Calculated properties

We ran DFT (r2SCAN) on Ti2CdC in P63/mmc and found that its isochoric heat capacity (50 K) is 17.6 J/(mol K), its isochoric heat capacity (100 K) is 40.8 J/(mol K), its isochoric heat capacity (200 K) is 67.6 J/(mol K), its isochoric heat capacity (298 K) is 80.8 J/(mol K), its isochoric heat capacity (600 K) is 94.0 J/(mol K) and its isochoric heat capacity (1000 K) is 97.6 J/(mol K).
We ran DFT (PBEsol) on AlN in R3m and found that its lowest optical phonon at the zone centre (negative if imaginary) is 136.2 cm⁻¹, its mean linear thermal expansion coefficient at 300 K is 3.175 10⁻⁶/K, its thermal expansion coefficient across the c axis at 300 K is 3.263 10⁻⁶/K, its thermal expansion coefficient along the c axis at 300 K is 2.998 10⁻⁶/K, its mean Grüneisen parameter at 300 K is 0.797 and its heat capacity at constant pressure at 300 K is 30.56 J/(mol K). As measured, AlN (P63mc) has a heat capacity of 30.2 J/(mol K) (300 K, tabulated as constant-volume specific heat). As measured, AlN (hexagonal, P63mc) has a linear thermal expansion coefficient of 4 10⁻⁶/K (single crystal, whisker), a linear thermal expansion coefficient of 5.27 10⁻⁶/K (in the basal plane, 293 to 1073 K) and a linear thermal expansion coefficient of 4.2 10⁻⁶/K (along c).
When K3Ce2PaTe6 in C2/m is calculated with r2SCAN+rVV10, the energy above hull is 13 meV/atom, the cohesive energy is 4.26 eV/atom, the states at Fermi level is 0.64 per eV per atom, the unenhanced Sommerfeld coefficient is 18.0 mJ/(mol K²), the density is 5.16 g/cm³ and the formation energy with spin-orbit coupling is -1.475 eV/atom.
When rock-salt BaTe in Fm-3m is calculated with PET-OMAD-S (machine-learned potential), the mean linear thermal expansion coefficient at 300 K is 17.64 10⁻⁶/K, the mean Grüneisen parameter at 300 K is 1.637, the heat capacity at constant pressure at 300 K is 50.54 J/(mol K) and the entropy at 298.15 K is 101.88 J/(mol K). In the lab, BaTe (Fm-3m) shows a standard entropy of 99.6 J/(mol K) (298 K).
When tetragonal Al1 Ni2 Sb1 Ti2 in I-42d, No. 122 is calculated with DFT (r2SCAN), the vibrational entropy (50 K) is 7.2 J/(mol K), the vibrational entropy (100 K) is 36.6 J/(mol K), the vibrational entropy (200 K) is 103.8 J/(mol K), the vibrational entropy (298 K) is 154.8 J/(mol K), the vibrational entropy (600 K) is 253.8 J/(mol K) and the vibrational entropy (1000 K) is 328.8 J/(mol K).
When monoclinic Ga2 O8 V3 in C2/c, No. 15 is calculated with r2SCAN+U, the isochoric heat capacity (50 K) is 22 J/(mol K), the isochoric heat capacity (100 K) is 78 J/(mol K), the isochoric heat capacity (200 K) is 178 J/(mol K), the isochoric heat capacity (298 K) is 237 J/(mol K), the isochoric heat capacity (600 K) is 296 J/(mol K) and the isochoric heat capacity (1000 K) is 313 J/(mol K).
When orthorhombic Cu1 La2 Ni1 Si4 in Amm2, No. 38 is calculated with DFT (r2SCAN), the energy above hull is 1 meV/atom, the cohesive energy is 5.13 eV/atom, the states at Fermi level is 0.25 per eV per atom, the unenhanced Sommerfeld coefficient is 4.72 mJ/(mol K²) and the density is 5.80 g/cm³.
When monoclinic ordered Ba0.5Sr0.375Ca0.125 in C2/m, No. 12 is calculated with DFT (r2SCAN), the energy above hull is 6 meV/atom, the cohesive energy is 1.96 eV/atom, the states at Fermi level is 0.47 per eV per atom, the unenhanced Sommerfeld coefficient is 1.12 mJ/(mol K²) and the density is 2.93 g/cm³.